Crystal; Space group; Method; Mean atomic volume [A^3/atom]
monoclinic Na3Tb2DyTe6; C2/m; r²SCAN+rVV10; 31.1